Calculated properties

Al2 Co3 O8 (R-3m) by DFT-r2SCAN -> net magnetic moment μ 0.08 Bohr magnetons per atom